compound; space group; theory; result
NaPS3; Immm; vdW-DF3-opt2; "unit-cell volume 470.5 Å³; number of formula units Z 4"
SrRh4As3; Pnma; r2SCAN; "unit-cell volume 581.4 Å³; number of formula units Z 4"
Tm4Tb2Ni2Ga; Immm; PBE; "unit-cell volume 859.0 Å³; number of formula units Z 4"
ZrAu2; I4/mmm; PET-OMat-S (machine-learned potential); "unit-cell volume 114.3 Å³; number of atoms in the cell 6; volume per atom 19.04 Å³"